DFT results

DFT-r2SCAN predicts that MgPtF6 (Fm-3m) has a total magnetic moment of 0.00 μB per formula unit. optB88-vdW predicts that CaFe₄Sb₁₂ (Im3̄, no. 204) has a net magnetic moment of 1.96 μB per formula unit. r2SCAN+rVV10 gives RaTe (Fm3̄m, no. 225) a magnetic moment of 0.00 μB/formula unit. DFT-r2SCAN predicts that MoCrNi2P4 (P-6m2) has a total magnetic moment per formula unit of 0.00 μB. r2SCAN+rVV10 predicts that Ta₇Se₄S₉ (R3, no. 146) has a magnetic moment of 0.00 μB per formula unit. DFT-r2SCAN gives rhombohedral Cr₂Se₃ (R3̄, no. 148) a total magnetic moment per formula unit of 6.0 μB. LDA+U predicts that K₂MgCrF₆ (I4/mmm, no. 139) has a total magnetic moment of 4.0 μB per formula unit. DFT-r2SCAN gives MnTi₂O₆ (P2₁/c, no. 14) a magnetic moment of 0.00 μB/formula unit. r2SCAN+rVV10 gives Zr₆Mo₁₂O₄₇Te (Cm, no. 8) a net magnetic moment of 0.00 μB/formula unit. DFT-r2SCAN gives TbWB4 (Pbam) (remark: 4f moments left out) a total spin moment per formula unit of 0.00 μB. DFT-PBEsol gives TiMoFe₂As₄ (Pm, no. 6) (remark: another spin order may be lower) a net magnetic moment of 3.67 μB per formula unit. r2SCAN+U gives NiVF₈ (C2/m, no. 12) a net moment per formula unit of 0.00 μB. DFT-PBE predicts that TiNbBO (Cmcm) has a net magnetic moment of 0.00 μB per formula unit. WC gives MnAu₄ (I4/m, no. 87) a net moment of 4.14 μB/formula unit. DFT-r2SCAN predicts that Ba₂Cu₂ZrSe₅ (C2/m, no. 12) has a total magnetic moment of 0.00 μB/formula unit. DFT-r2SCAN gives CeP2O7 (Pca21) a total magnetic moment per formula unit of 0.00 μB. DFT-PBE gives Ca₂Pt₉Cu₂B₄ (P6/mmm, no. 191) a total magnetic moment per formula unit of 0.00 μB. DFT-r2SCAN predicts that UGeTe (P2₁/m, no. 11) has a total spin moment of 0.00 μB per formula unit. DFT-r2SCAN gives Y₂₄Al₇ReO₄₈ (P1, no. 1) (remark: the magnetic order is undecided) a net magnetic moment of 2.00 μB per formula unit. DFT-PBE gives V₂Ga (I4/mcm, no. 140) a net moment per formula unit of 0.00 μB. DFT-PBE gives Ce₃Sc₄CuZn₂ (P4/mmm, no. 123) a magnetic moment of 0.00 μB per formula unit. r2SCAN+U predicts that CuGaCrO4 (P4122) has a total spin moment of 2.00 μB per formula unit. DFT-PBE predicts that KMnCrF₆ (P4/nmm, no. 129) has a total spin moment of 8.00 μB per formula unit. DFT-r2SCAN predicts that CsSrHg4 (P6/mmm) has a total spin moment of 0.00 μB per formula unit.